Calculated properties

Within PBEsol+DMFT, rutile vanadium dioxide (VO2) (space group P4₂/mnm, No. 136) is found to have an electronic heat capacity coefficient γ of 20.916 mJ/(mol K²).

Within PBEsol+DMFT, the hafnium manganese phosphide HfMn₄P₂ (space group P4₂/mnm, No. 136) is found to have an electronic heat capacity coefficient γ of 24.703 mJ/(mol K²).

Zr₂Co₂FeNi intermetallic (space group C2/m, No. 12) was studied in PBEsol+DMFT, where its electronic heat capacity coefficient γ equals 48.720 mJ/(mol K²).

Within PBEsol+DMFT, Rh3Ga (space group Fm-3m) is found to have an electronic heat capacity coefficient γ of 26.696 mJ/(mol K²).

RuCo₂GeSi₂ (space group Amm2, No. 38) (+2% uniaxial strain along [001]) was studied in PBEsol+DMFT, where its electronic heat capacity coefficient γ equals 17.754 mJ/(mol K²).

V3Mn2Co (space group P4/mmm) was studied in PBEsol+DMFT, where its electronic heat capacity coefficient γ equals 37.140 mJ/(mol K²).

Within PBEsol+DMFT, RuCo₂Ni intermetallic (space group R3m, No. 160) is found to have an electronic heat capacity coefficient γ of 48.84 mJ/(mol K²).

Ta2VC (space group P63/mmc) (on the lattice of Ta2AlC) was studied in PBEsol+DMFT, where its electronic heat capacity coefficient γ equals 17.900 mJ/(mol K²).

Within PBEsol+DMFT, the cobalt nickel selenide CoNi₂Se₄ (space group C2/m, No. 12) is found to have an electronic heat capacity coefficient γ of 13.608 mJ/(mol K²).

Ta2Mn3Al (space group P4/mmm) (-3.6% biaxial strain in the (110) plane, other dimensions held) was studied in PBEsol+DMFT, where its electronic heat capacity coefficient γ equals 24.540 mJ/(mol K²).

Within PBEsol+DMFT, alpha-VIr (space group Cmmm) (-1.5% uniaxial strain along [100]) is found to have an electronic heat capacity coefficient γ of 4.796 mJ/(mol K²).

hcp nickel (Ni) (space group P6₃/mmc, No. 194) was studied in PBEsol+DMFT, where its electronic heat capacity coefficient γ equals 26.14 mJ/(mol K²). Experimentally, Ni (Fm-3m) has a Sommerfeld coefficient of 7.02 mJ/(mol K²) (low-temperature specific heat).

Within PBEsol+DMFT, the cobalt lithium gallium germanide Co₄LiGaGe₂ (space group P4/nmm, No. 129) (2 + 2 superlattice) is found to have an electronic heat capacity coefficient γ of 18.992 mJ/(mol K²).

Within PBEsol+DMFT, TaNi₃ intermetallic (space group P6₃/mmc, No. 194) is found to have an electronic heat capacity coefficient γ of 6.692 mJ/(mol K²).

Within PBEsol+DMFT, MnAl₂ intermetallic (space group P4/mmm, No. 123) (on the lattice of MnGa2) is found to have an electronic heat capacity coefficient γ of 19.104 mJ/(mol K²).

Fe4CoIr7 (space group Cmmm) was studied in PBEsol+DMFT (remark: not the ground state), where its electronic heat capacity coefficient γ equals 65.54 mJ/(mol K²).